MgCd2WO6 (space group R3) was studied in DFT-PBEsol, where its cell volume V (hexagonal axes, Z = 3) equals 347.1 Å³.
Within DFT (LDA), Ge3Si3Sn4 (space group Imm2, no. 44) is found to have a cell volume V of 504.0 Å³ and a number of atoms in the cell of 20.
Ga5Pd3Sc2 (space group Cmc21, no. 36) was studied in DFT-r2SCAN, where its cell volume V (40 atoms) equals 669.6 Å³.
Ba2Si (space group Fm-3m, no. 225) was studied in SevenNet-l3i5 (machine-learned potential), where its cell volume V (12 atoms) equals 526.5 Å³.
CCu3Te (space group Pmmm, no. 47) was studied in optB88-vdW, where its cell volume V (5 atoms) equals 78.41 Å³ and its volume per atom equals 15.68 Å³.
CoGdGe3 (space group Pmn21, no. 31) was studied in DFT-PBEsol, where its cell volume V (10 atoms) equals 176.6 Å³.
Mo2Ge (space group I4/mcm) was studied in r²SCAN-L, where its cell volume V equals 185.8 Å³ and its number of formula units Z equals 4.
AsP3Sr6 (space group Cm, no. 8) was studied in PET-MAD-S 1.6 (machine-learned potential) (remark: doubtful: it relaxed to a cell whose proportions differ from the given one's by over 8%), where its cell volume V (20 atoms) equals 635.9 Å³.
Within DFT-r2SCAN, H4MgTi (space group P4/mmm, no. 123) is found to have a cell volume V of 47.88 Å³, a number of formula units Z of 1 and a volume per atom of 7.980 Å³.
Within PET-OMat-S+D3(BJ) (machine-learned potential), BiSbSeTe2 (space group P2/m, no. 10) is found to have a cell volume V of 307.2 Å³ and a number of formula units Z of 2.
GeNbSi3Ti (space group C2, no. 5) was studied in DFT-r2SCAN, where its cell volume V equals 176.5 Å³ and its number of formula units Z equals 2.
Within DFT-PBEsol, cubic O3Sc2 is found to have a cell volume V (Z = 16) of 937.8 Å³.
Within DFT-r2SCAN, AgLiNb2Pd2 (space group Amm2, no. 38) is found to have a cell volume V of 191.8 Å³ and a number of formula units Z of 2.
GaPdY (space group Pnma, no. 62) was studied in DFT-r2SCAN, where its cell volume V equals 235.2 Å³, its number of formula units Z equals 4 and its volume per atom equals 19.60 Å³.
Within DFT-PBEsol, Al5Ga3 (space group C2/m, no. 12) is found to have a cell volume V (16 atoms) of 268.4 Å³.
Within DFT-r2SCAN, Ti5VCrBi (space group Pmm2) is found to have a cell volume V (Z = 1) of 138.5 Å³.
Pd3Al (space group Pm-3m) was studied in DFT-PBEsol, where its cell volume V equals 57.06 Å³, its number of atoms in the cell equals 4 and its volume per atom equals 14.26 Å³.
Within DFT-PBEsol, Au2CrPd6 (space group C2/m, no. 12) is found to have a cell volume V of 268.4 Å³, a number of formula units Z of 2 and a volume per atom of 14.91 Å³.
Ba3S5Sn (space group I4/mcm, no. 140) was studied in HSEsol, where its cell volume V equals 995.4 Å³ and its number of atoms in the cell equals 36.
Within DFT-PBEsol, thortveitite-type As2Mg2O7 is found to have a cell volume V of 261.4 Å³ and a number of formula units Z of 2.
rock-salt ClLi was studied in DFT-PBEsol, where its cell volume V equals 129.8 Å³ and its number of atoms in the cell equals 8.
Within DFT-PBEsol, Cs3F2H (space group Immm, no. 71) is found to have a cell volume V of 329.9 Å³ and a number of formula units Z of 2.
Within LAK, LaAlHfO5 (space group C2/c) is found to have a cell volume V (32 atoms) of 428.8 Å³.
Within DFT-r2SCAN, GaLi3O4Rb2 (space group Ibam, no. 72) is found to have a cell volume V (40 atoms) of 540.8 Å³ and a volume per atom of 13.52 Å³.
Within DFT-r2SCAN, Cu6P5Zr2 (space group R-3m, no. 166) is found to have a cell volume V (hexagonal axes) of 585.0 Å³ and a number of formula units Z of 3.
Al2AsSb (space group P-4m2, no. 115) was studied in SevenNet-l3i5 (machine-learned potential), where its cell volume V equals 108.9 Å³ and its number of formula units Z equals 1.
Within DFT-PBEsol, Pd2Ta (space group Immm, no. 71) is found to have a cell volume V of 91.63 Å³, a number of atoms in the cell of 6 and a volume per atom of 15.27 Å³.
Cd5S3Te2 (space group C2, no. 5) was studied in PET-OMAD-S (machine-learned potential), where its cell volume V equals 562.7 Å³, its number of formula units Z equals 2 and its volume per atom equals 28.14 Å³.
Within r²SCAN+rVV10, Mg2MoSe3 (space group P1, no. 1) is found to have a cell volume V of 733.0 Å³, a number of atoms in the cell of 36 and a volume per atom of 20.36 Å³.
Ba2ClH3 (space group P-3m1, no. 164) was studied in mBEEF, where its cell volume V equals 129.0 Å³ and its number of atoms in the cell equals 6.
Within DFT-PBE, C3Ta2Zr (space group Immm, no. 71) is found to have a cell volume V of 140.7 Å³ and a number of atoms in the cell of 12.
HfN2V (space group Pmmn, no. 59) was studied in DFT-HSE06 (remark: not the ground state; doubtful), where its cell volume V (8 atoms) equals 82.53 Å³ and its volume per atom equals 10.32 Å³.